First-principles data

DFT-HSE06 run on trigonal Ba3CaCo2O8 [P-3m1] finished: theoretical electronic band gap = 3.12 eV
r2SCAN+rVV10 with HSE06 band edges run on hexagonal PbI2(0001) on top of rhombohedral Ca2AsI(0001) finished: valence band offset of PbI2 with respect to Ca2AsI = -1.31 eV, conduction band offset of PbI2 with respect to Ca2AsI = -1.22 eV
DFT-r2SCAN run on tetragonal Cd5TeS4 [I-4], (120)-oriented surface finished: γ_surf = 0.40 J/m2
DFT-PBEsol run on orthorhombic MgHfNiPd [Cmm2] finished: ΔH_f = -0.50 eV atom⁻¹
DFT-HSE06 run on a-Te65Ge29Ga6 (remark: a learned potential made the glass) finished: theoretical energy gap excluding band tails = 1.218 eV
DFT-r2SCAN run on monoclinic CaSiO3 (calcium metasilicate) [C2/c], (010)-oriented surface (remark: perhaps lowered by a distortion) finished: γ_surf = 0.88 J/m2
DFT-r2SCAN run on Ti5FeIr4 [P4/mmm] finished: average Bader volume of Ti = 9.1 Å3, average Bader volume of Fe = 15.9 Å3, average Bader volume of Ir = 21.0 Å3
DFT-r2SCAN run on tetragonal Zr6PtZn [I4/mmm] finished: spectral reflectance R(λ) at 450 nm = 55 %, spectral reflectance R(λ) at 550 nm = 64 %, spectral reflectance R(λ) at 633 nm = 66 %, spectral reflectance R(λ) at 650 nm = 66 %
r2SCAN with HSE06 band edges run on moganite (silica), interstitial copper atom (Cu_i) finished: (2+/+) defect level above the top of the valence band = 1.47 eV, (2+/+) defect level below the bottom of the conduction band = 6.31 eV, (+/-) defect level above the top of the valence band = 6.21 eV
DFT-r2SCAN run on tetragonal LaCrFeC2 [I-4m2] finished: absorptive part of the interband relative permittivity at 3 eV = 8.3, absorptive part of the interband relative permittivity at 5 eV = 9.3
HSE06+SOC run on cubic Ga4SbAs3 [P-43m], p-type carriers finished: thermopower at 900 K for a doping level of 1e+18 cm⁻³ = 468 uV/K, thermopower at 900 K for a doping level of 1e+19 cm⁻³ = 389 uV/K, thermopower at 900 K for a doping level of 1e+20 cm⁻³ = 209 uV/K, thermopower at 900 K for a doping level of 1e+21 cm⁻³ = 88 uV/K
HSE06+D3 run on monoclinic Pt5Se4 [P2_1/c] finished: ΔH_f = -0.40 eV atom⁻¹; vs experimental value: formation enthalpy = -241.67 kJ/mol
r2SCAN+rVV10 run on monoclinic Ag2PbPdBr8 [P2/m] finished: absorptive part of the interband relative permittivity at 0.5 eV = 15, absorptive part of the interband relative permittivity at 0.75 eV = 13, absorptive part of the interband relative permittivity at 1 eV = 7.8, absorptive part of the interband relative permittivity at 1.25 eV = 13, absorptive part of the interband relative permittivity at 1.5 eV = 9.6, absorptive part of the interband relative permittivity at 2 eV = 5.0
GW (G₀W₀@r2SCAN) run on tetragonal LaScO2S [P4mm] finished: VBM quasiparticle weight Z = 0.78, quasiparticle renormalization factor Z at the CBM = 0.80
DFT-r2SCAN run on Re/a-ZrO2 interface (remark: a learned potential made the glass; this method failed a lab check: effective work function on HfO₂) finished: effective work function (EWF) = 4.297 eV
DFT-r2SCAN run on Mg2BeN2 [I4/mmm] finished: frequency of the lowest Γ-point optical mode (negative values denote imaginary frequencies) = 254.7 1/cm, directionally averaged lattice thermal conductivity κ_L at 300 K = 22.54 W/mK, lattice thermal conductivity κ_⊥ (normal to c) at 300 K = 23.92 W/mK, c-axis component of the lattice thermal conductivity tensor at 300 K = 19.77 W/mK, Tr(κ_L)/3 at 300 K with zero isotopic mass variance = 23.91 W/mK